AgHf4N3 [R-3m], temperature: 300, mass of: N, mass: 56.0
functional: Boltzmann equation in the hybrid HSE06, with N's mass set to 56
mean frequency-normalised phonon broadening at 300 K from HSE06 Boltzmann transport with one element's atomic mass artificially changed: 1.80 %
wave-like tunneling fraction of κL at 300 K from the HSE06 Boltzmann transport equation with one element's atomic mass altered: 2.25 %
HSE06-BTE ratio of four-phonon to total scattering for heat-conducting modes at T = 300 K, with the mass of one atomic species altered: 12.7 %
MFP above which phonons carry half of the heat at 300 K (HSE06 Boltzmann transport, mass of one element altered): 15.1 nm